Calculated properties

Task: estimate the r2SCAN result for tetragonal BaScGe in P4/nmm.
Answer: energy above hull 40 meV/atom, cohesive energy 4.02 eV/atom, states at Fermi level 0.40 per eV per atom, unenhanced Sommerfeld coefficient 2.85 mJ/(mol K²) and density 4.75 g/cm³

Task: estimate the r2SCAN result for hexagonal TiV2B6 in P6/mmm.
Answer: energy above hull 6 meV/atom, cohesive energy 6.57 eV/atom, states at Fermi level 0.32 per eV per atom, unenhanced Sommerfeld coefficient 6.75 mJ/(mol K²) and density 4.95 g/cm³

Q: What does r2SCAN give for Ni3In with Cu substituted for 4 of the 18 Ni atoms and Zn for 2 of the 6 In atoms?
A: The volume change on forming from the elements is -9.90 %, the heat of formation is -0.0572 eV/atom and the energy above competing phases is 0.059 eV/atom.

Task: estimate the r2SCAN+rVV10 result for orthorhombic Ca5Sn2Bi6 in Pbam.
Answer: energy above hull 9 meV/atom, cohesive energy 3.28 eV/atom, states at Fermi level 0.02 per eV per atom, unenhanced Sommerfeld coefficient 0.7 mJ/(mol K²), density 6.71 g/cm³ and formation energy with spin-orbit coupling -0.707 eV/atom

Task: estimate the PBEsol+DMFT result for VSe in P-6m2.
Answer: electronic heat capacity coefficient γ 7.878 mJ/(mol K²)

Q: What does r2SCAN give for monoclinic LaNi3P2 in C2/m?
A: The energy above hull is 67 meV/atom, the cohesive energy is 5.01 eV/atom, the states at Fermi level is 0.75 per eV per atom, the unenhanced Sommerfeld coefficient is 10.56 mJ/(mol K²) and the density is 7.04 g/cm³.

Q: What does r2SCAN give for tetragonal Ce3SiN5 in I4/mcm?
A: The energy above hull is 0.0 meV/atom, the cohesive energy is 6.10 eV/atom, the states at Fermi level is 0.44 per eV per atom, the unenhanced Sommerfeld coefficient is 9.27 mJ/(mol K²) and the density is 7.20 g/cm³.

Task: estimate the PBEsol+DMFT result for tetragonal Hf4RhAu in P4/mmm.
Answer: electronic heat capacity coefficient γ 8.052 mJ/(mol K²)